Calculated properties

At the r²SCAN level, amorphous Zr$_{68}$Pt$_5$Si$_8$P$_{19}$ alloy (at.%) (remark: a learned potential made the glass) shows a total density of states (TDOS) at E$_F$ of 0.75 per eV per atom and a bare linear-in-T coefficient of the electronic specific heat of 2.2 ×10⁻⁴ k_B/K per atom.
At the PBEsol+DMFT level, the (10-10) surface of Ti6Ga2As (P-62m) (6.0 Å film) shows a γ of 49.203 mJ/(mol K²).
At the PBEsol+DMFT level, Pd$_2$Sn$_3$ (P$\bar{3}$m1, #164) shows a γ of 4.690 mJ/(mol K²).
At the PBEsol+DMFT level, NiReSn (F$\bar{4}$3m, #216) shows a γ of 18.819 mJ/(mol K²).
At the r²SCAN level, Zn5Ga8Al (I-4) shows a hull distance of 89 meV per atom, a cohesive energy (E$_{coh}$) of 2.32 eV/atom, a total density of states (TDOS) at E$_F$ of 0.28 per eV per atom, a bare electronic specific heat coefficient γ of 9.2 mJ/(mol K²) and a calculated density of 6.26 g/cm³.
At the r²SCAN level, AgCa$_2$Sn$_8$ (P4/mmm, #123) shows a hull distance of 122 meV per atom, a cohesive energy (E$_{coh}$) of 3.19 eV/atom, a total density of states (TDOS) at E$_F$ of 0.46 per eV per atom, a bare electronic specific heat coefficient γ of 12.0 mJ/(mol K²), a calculated density of 6.46 g/cm³ and a formation energy per atom including spin-orbit coupling of -0.180 eV/atom.
At the r²SCAN level, Hf2Rh5Ge (Pbam) shows a hull distance of 0.0 meV per atom, a cohesive energy (E$_{coh}$) of 6.42 eV/atom, a total density of states (TDOS) at E$_F$ of 0.43 per eV per atom, a bare electronic specific heat coefficient γ of 8.16 mJ/(mol K²), a calculated density of 13 g/cm³ and a formation energy per atom including spin-orbit coupling of -0.948 eV/atom.
According to r2SCAN+rVV10, amorphous La70Ta30 oxide (remark: a learned potential made the glass) has a phonon contribution to the entropy at 300 K of 2.90 k_B per atom and a zero-point energy of 57.4 meV per atom.